Simulation summary

InGaAs2 (001) [zincblende (100)]/CdSnAs2 (100) heterostructure, fit 4 by hybrid DFT (HSE06) (remark: not checked against measurements) -> VBM of InGaAs2 relative to CdSnAs2 -0.05 eV, CBM of InGaAs2 relative to CdSnAs2 0.35 eV
CuInSe2 (103)/ScVO4 (101) heterostructure by r²SCAN+rVV10 with HSE06 band edges -> VBM of CuInSe2 relative to ScVO4 3.30 eV, CBM of CuInSe2 relative to ScVO4 -0.10 eV
cubic CdS (110)/ScAlN2 (010) [wurtzite (10-10)] heterostructure by r²SCAN+rVV10 with HSE06 band edges -> VBM of CdS relative to ScAlN2 -0.311 eV, CBM of CdS relative to ScAlN2 -2.41 eV
R-3m Bi2Te2S(0001) on F-43m GaP(110) by r²SCAN+rVV10 with HSE06 band edges -> VBM of Bi2Te2S relative to GaP 0.02 eV
MgO (100)/cubic GeTe (100) heterostructure by r²SCAN+rVV10 with HSE06 band edges -> VBM of MgO relative to GeTe -1.94 eV, CBM of MgO relative to GeTe 4.47 eV
SiO2 (100) [P41212]/SnO2 (110) heterostructure, fit 2 by r²SCAN+rVV10 with HSE06 band edges -> VBM of SiO2 relative to SnO2 -0.243 eV, CBM of SiO2 relative to SnO2 4.46 eV
SrBi2O4 (100)/trigonal SiO2 (01-11) heterostructure by r²SCAN+rVV10 with HSE06 band edges -> VBM of SrBi2O4 relative to SiO2 2.95 eV, CBM of SrBi2O4 relative to SiO2 -1.38 eV
cubic CdSe (100)/cubic CdS (100) heterostructure, fit 2 by hybrid DFT (HSE06) -> VBM of CdSe relative to CdS 0.58 eV
CdGeAs2 (101)/SnF3 (100) heterostructure by r²SCAN+rVV10 with HSE06 band edges -> VBM of CdGeAs2 relative to SnF3 2.69 eV, CBM of CdGeAs2 relative to SnF3 -0.83 eV
NaBr (100)/AlSb (110) heterostructure by r²SCAN+rVV10 with HSE06 band edges -> VBM of NaBr relative to AlSb -3.14 eV, CBM of NaBr relative to AlSb 0.642 eV
PbF2 (110)/ScF3 (110) heterostructure by r²SCAN+rVV10 with HSE06 band edges -> VBM of PbF2 relative to ScF3 2.50 eV, CBM of PbF2 relative to ScF3 -0.865 eV
CdZnTe2 (001) [zincblende (100)]/HgCdTe2 (001) [zincblende (100)] heterostructure, fit 2 by r²SCAN+rVV10 with HSE06 band edges (remark: not checked against measurements) -> VBM of CdZnTe2 relative to HgCdTe2 -0.12 eV, CBM of CdZnTe2 relative to HgCdTe2 0.98 eV
Bi2GeTe4 (0001)/RbAgO (110) heterostructure by r²SCAN+rVV10 with HSE06 band edges -> VBM of Bi2GeTe4 relative to RbAgO 0.0398 eV, CBM of Bi2GeTe4 relative to RbAgO -2.50 eV
Cu2ZnSiS4 (110)/CdZnTe2 (001) [zincblende (100)] heterostructure by r²SCAN+rVV10 with HSE06 band edges -> VBM of Cu2ZnSiS4 relative to CdZnTe2 -0.45 eV, CBM of Cu2ZnSiS4 relative to CdZnTe2 0.72 eV